Computed values

Compound	Space group	Theory	DOS at EF [per eV per atom]
AgCuHgSnS4	I-4	r2SCAN meta-GGA	0.003
Pt5LaSi2	No. 71	r2SCAN meta-GGA	0.38